Computed values

- SnPb5S6 (tin lead sulfide) (P-31m, trigonal): optPBE-vdW lowest q = 0 optical phonon frequency ν_opt (minus sign if imaginary) -90.59 cm^-1
- HgAu2GeS4 (I-42m, tetragonal): PET-OMAD-S+D3(BJ) (machine-learned potential) lowest q = 0 optical phonon frequency ν_opt (minus sign if imaginary) -32.49 cm^-1
- MgScNO (P4/mmm), at 5 GPa: DFT-PBEsol lowest q = 0 optical phonon frequency ν_opt (minus sign if imaginary) 255.8 cm^-1, mean κ_lat (T = 300 K) 32.45 W m-1 K-1, basal-plane (⊥ c) lattice thermal conductivity at room temperature 33.17 W m-1 K-1, κ_L along the c axis at room temperature 31.01 W m-1 K-1, lattice thermal conductivity (κ_xx + κ_yy + κ_zz)/3 at room temperature with one isotope per element 33.69 W m-1 K-1
- InGeSb2 (R-3m), on the lattice of InSnSb2: AM05 lowest q = 0 optical phonon frequency ν_opt (minus sign if imaginary) 60.90 cm^-1